formula & space group & functional & remark & result \\
\hline
AlIn$_2$N$_3$ & Imm2, orthorhombic & r²SCAN & - & cell volume V (12 atoms) 164.1 Å³ \\
Pd$_5$Pt & P4/mmm, tetragonal & HISS & - & cell volume V 89.52 Å³; number of atoms in the cell 6 \\
AlAu$_3$Na$_2$ & R-3m, rhombohedral & r²SCAN & - & cell volume V (hexagonal axes, 18 atoms) 349.0 Å³ \\
Ba$_2$O$_6$RuZn & Fm-3m, cubic & HSE & not the ground state & cell volume V 522.5 Å³; number of formula units Z 4 \\
AsBi$_3$In$_4$ & R3m, rhombohedral & HSE & - & cell volume V (hexagonal axes, 24 atoms) 858.6 Å³; volume per atom 35.78 Å³ \\
O$_2$Ti & P4$_2$/nmc, tetragonal & GGA-PBE & - & cell volume V 61.21 Å³; number of formula units Z 2; volume per atom 10.20 Å³ \\
Ca2CuAs2 & C2/m & r²SCAN & - & cell volume V (Z = 4) 441.8 Å³; volume per atom 22.09 Å³ \\
GaInN$_4$ZnZr & Pm, monoclinic & HISS+SOC & - & cell volume V 106.8 Å³; number of formula units Z 1 \\
Sc6Sn2N & Fm-3m & r²SCAN & - & cell volume V 722.5 Å³; number of atoms in the cell 36 \\
Cl$_2$HMgNa & P2/m, monoclinic & GGA-PBEsol & - & cell volume V 89.73 Å³; number of formula units Z 1 \\
KLaN$_2$Ni & Pnma, orthorhombic & r²SCAN & - & cell volume V (Z = 12) 1208 Å³ \\
In3Ga2AlP6 & Cm & r2SCAN+D3(BJ) & - & cell volume V 543.3 Å³; number of atoms in the cell 24 \\